β1-Cu3Al (Fm-3m) was studied in r²SCAN+rVV10, where its unit cell volume equals 191.4 Å³, its number of formula units Z equals 4 and its volume per atom equals 11.96 Å³.
Within DFT-r2SCAN, intermetallic Mn2Al9 (C2/m) is found to have a unit cell volume of 327.6 Å³, a number of atoms in the cell of 22 and a volume per atom of 14.89 Å³.
Within DFT-PBEsol, the barium calcium sulfide BaCaS2 (R-3m) is found to have a cell volume V (hexagonal axes) of 322.5 Å³ and a number of atoms in the cell of 12.
Within PET-MAD-S 1.6 (machine-learned potential), Br3Cd3ClF2 (Fmm2) is found to have a unit cell volume of 1053 Å³ and a number of formula units Z of 4.
ScInAl2N4 (R3m) was studied in DFT-PBEsol, where its volume of the conventional unit cell (hexagonal axes) equals 242.3 Å³ and its number of formula units Z equals 3.
GeSb8Si3Sn2 (Pm) was studied in DFT-PBEsol, where its unit cell volume equals 424.8 Å³, its number of atoms in the cell equals 14 and its volume per atom equals 30.34 Å³.
intermetallic UPb (Pm-3m) was studied in DFT-PBEsol, where its unit-cell volume (2 atoms) equals 52.81 Å³.
AgBaNaS4Sn (I-4) was studied in WC, where its cell volume (16 atoms) equals 400.5 Å³.
the rubidium cadmium palladium bromide RbCdPdBr6 (C2) was studied in r²SCAN+rVV10, where its unit cell volume equals 611.5 Å³ and its number of formula units Z equals 2.
Within DFT-PBEsol, the lanthanum iridium iron boride La3Ir4Fe4B6 (Fmm2) is found to have a conventional cell volume of 873.2 Å³ and a number of formula units Z of 4.
Hf3ZrSi8 (Cm) was studied in DFT-r2SCAN, where its unit-cell volume equals 391.9 Å³, its number of atoms in the cell equals 24 and its volume per atom equals 16.33 Å³.
Within DFT (LDA), intermetallic CuAuMg6Zn4 (Imm2) is found to have a unit cell volume (24 atoms) of 382.3 Å³.
intermetallic Ti4IrCo (P4/mmm) was studied in DFT-PBEsol, where its volume of the unit cell equals 85.88 Å³, its number of formula units Z equals 1 and its volume per atom equals 14.31 Å³.
Within DFT-HSE06, Al2CaGe2O8 (P-3) is found to have a unit-cell volume of 178.9 Å³, a number of formula units Z of 1 and a volume per atom of 13.76 Å³.
Within DFT-r2SCAN, Ga3AlP2Sb2 (P3m1) is found to have a volume of the conventional unit cell of 196.4 Å³, a number of formula units Z of 1 and a volume per atom of 24.55 Å³.
the magnesium scandium carbide Mg2Sc6C (Fm-3m) was studied in MACE-MPA-0 (machine-learned potential), where its unit cell volume equals 791.6 Å³ and its number of atoms in the cell equals 36.
RhHg2 (P4/mmm) was studied in rev-vdW-DF2, where its conventional cell volume equals 64.23 Å³ and its number of formula units Z equals 1.
the lithium beryllium chloride Li2BeCl4 (I-4) was studied in DFT-PBE, where its cell volume equals 302.3 Å³ and its number of formula units Z equals 2.
AlO4RbSi (I-4) was studied in revTPSS, where its unit-cell volume (14 atoms) equals 233.2 Å³ and its volume per atom equals 16.66 Å³.
Ga3InN3Sb (P3m1) was studied in GFN1-xTB (tight binding), where its unit cell volume (Z = 1) equals 124.6 Å³.
Within SevenNet-0 (machine-learned potential), the barium zirconium titanium oxide Ba2ZrTiO6 (P4/mmm) is found to have a unit cell volume (10 atoms) of 142.5 Å³.
the potassium rubidium platinum fluoride KRbPt2F12 (R-3m) was studied in PET-MAD-S 1.6 (machine-learned potential), where its cell volume V (hexagonal axes) equals 742.3 Å³ and its number of formula units Z equals 3.
Within r²SCAN+rVV10, NiZr4N5 (I4/m) is found to have a unit cell volume (Z = 2) of 231.7 Å³ and a volume per atom of 11.59 Å³.
intermetallic Fe2Co5Ir (I4/mmm) was studied in DFT-r2SCAN, where its unit cell volume equals 189.6 Å³, its number of atoms in the cell equals 16 and its volume per atom equals 11.85 Å³.
Within DFT-PBEsol, TlSnF3 (Cm) is found to have a cell volume V (Z = 4) of 389.4 Å³ and a volume per atom of 19.47 Å³.
AlAsIn5Sb5 (P1) was studied in DFT (LDA), where its unit cell volume (12 atoms) equals 381.5 Å³.
Within r²SCAN+U, the iron zirconium oxide FeZrO4 (P2_1/c) is found to have a volume of the unit cell of 136.0 Å³ and a number of atoms in the cell of 12.
the rubidium copper fluoride Rb2CuF5 (P4/mmm) was studied in DFT-r2SCAN, where its unit cell volume equals 146.2 Å³ and its number of formula units Z equals 1.
Within PET-OMat-S (machine-learned potential), GeO8V3 (Immm) is found to have a cell volume of 243.9 Å³, a number of formula units Z of 2 and a volume per atom of 10.16 Å³.
Within r²SCAN+rVV10, the strontium tin antimonide SrSnSb2 (I4/mcm) is found to have a cell volume of 496.5 Å³ and a number of formula units Z of 4.
BSb (boron antimonide) (P4_2/mnm) was studied in DFT-PBEsol, where its unit cell volume (8 atoms) equals 150.3 Å³ and its volume per atom equals 18.79 Å³.
Within DFT-r2SCAN, MoO28Si8Y7 (P1) is found to have a unit cell volume (44 atoms) of 557.0 Å³.